crystal; symmetry; theory; result
ScAgAl intermetallic; P-62c, hexagonal; r2SCAN+D3(BJ)-ATM; "cell volume V 331.3 Å³; number of atoms in the cell 18"
rock-salt BaSe; Fm-3m; DFT (PBE); "cell volume V (8 atoms) 298.7 Å³; volume per atom 37.34 Å³"
LiSr2NSe; P4/mmm, tetragonal; DFT (PBEsol); "cell volume V 105.3 Å³; number of atoms in the cell 5"
FeCo2Se4 (iron cobalt selenide); C2/m, monoclinic; PET-OMat-S (machine-learned potential); "cell volume V 236.5 Å³; number of atoms in the cell 14; volume per atom 16.89 Å³"